DFT results

formula & symmetry & method & result \\
\hline
Ba3InAlSn2 & Imm2 & DFT-r2SCAN & cell volume V (14 atoms) 521.2 Å³; volume per atom 37.23 Å³ \\
hexagonal YN (yttrium nitride) & P6$_3$/mmc, No. 194 & DFT-r2SCAN & cell volume 68.60 Å³; number of atoms in the cell 4; volume per atom 17.15 Å³ \\
hexagonal KOsO$_3$ & P6$_3$/mmc, No. 194 & DFT-r2SCAN & conventional cell volume (20 atoms) 266.4 Å³ \\
tetragonal LaFeCuSi$_2$ & I$\bar{4}$m2, No. 119 & DFT-r2SCAN & volume of the conventional unit cell 171.4 Å³; number of atoms in the cell 10 \\
rhombohedral Au$_2$AgSn$_4$ & R$\bar{3}$m, No. 166 & PET-MAD-S 1.6 (machine-learned potential) & cell volume (hexagonal axes, 21 atoms) 506.5 Å³ \\
trigonal CsGeVCl$_6$ & P312, No. 149 & r2SCAN+U+rVV10 & unit cell volume (Z = 1) 285.5 Å³ \\
orthorhombic K$_2$Au$_3$ & Immm, No. 71 & DFT (LDA) & unit cell volume 251.6 Å³; number of formula units Z 2 \\
orthorhombic Na$_2$SiO$_3$ (sodium metasilicate) & Cmc2$_1$, No. 36 & DFT-PBEsol & cell volume V 310.0 Å³; number of atoms in the cell 24; volume per atom 12.91 Å³ \\